Simulation summary

We ran r²SCAN+rVV10 on PdTl2Te2 (No. 71) and found that its ρ is 8.54 g/cm³, its ΔE vs. competing phases is 47 meV per atom, its cohesion energy is 3.15 eV per atom and its total density of states (TDOS) at EF is 0.13 per eV per atom.
When Hf2Ge3 (No. 59) is calculated with r²SCAN+rVV10, the ρ is 10.74 g/cm³, the ΔE vs. competing phases is 9 meV per atom, the cohesion energy is 5.70 eV per atom and the total density of states (TDOS) at EF is 0.30 per eV per atom.
When CrCuTe2 (No. 160) is calculated with r²SCAN, the ρ is 6.45 g/cm³, the cohesion energy is 3.29 eV per atom and the total density of states (TDOS) at EF is 0.25 per eV per atom.
We ran r²SCAN+U on FeCuO2 (No. 92) and found that its ρ is 5.05 g/cm³. When FeCuO2 (delafossite, R-3m) is measured, the density is 5.41 g/cm³ (natural mineral).
We ran r²SCAN+rVV10 on amorphous Al73Si27 oxynitride with 43% N (remark: a learned potential made the glass) and found that its mass density is 3.025 g/cm³, its modulus of elasticity in tension is 176.835 GPa, its average coordination number of the cations is 4.222, its mean nearest-neighbour bond distance is 1.809 Å and its formation energy is -2.267 eV per atom.
We ran r²SCAN on amorphous Zr65Co35 (remark: a learned potential made the glass) and found that its mass density is 7.201 g/cm³, its ⟨CN⟩ is 12.36, its mean nearest-neighbour bond distance is 2.981 Å and its formation energy is -0.077 eV per atom.
When amorphous Co56Fe23B21 is calculated with r²SCAN (remark: a learned potential made the glass), the mass density is 8.02 g/cm³.
We ran GGA-PBEsol on Re5IrAl7 (I4mm) and found that its ρ is 11.97 g/cm³, its ΔE vs. competing phases is 53 meV per atom and its total density of states (TDOS) at EF is 0.33 per eV per atom.
We ran r²SCAN on Ga2BP3 (No. 36) and found that its ρ is 3.971 g/cm³, its mean distance to the closest neighbouring atom is 2.107 Å, its lattice parameter along the a axis is 10.89 Å, its lattice parameter b is 6.279 Å, its length of lattice vector c is 5.951 Å and its mean bond length at the Ga site for 4-fold coordination is 2.352 Å.
We ran r²SCAN on Mn3Ti2Si (No. 166) and found that its ρ is 5.91 g/cm³ and its total density of states (TDOS) at EF is 0.58 per eV per atom.
When CoSm2C (No. 71) is calculated with r²SCAN, the ρ is 7.04 g/cm³, the ΔE vs. competing phases is -8 meV per atom and the total density of states (TDOS) at EF is 0.56 per eV per atom.
When Ta8NiC4S8 (No. 166) is calculated with r²SCAN, the ρ is 9.35 g/cm³.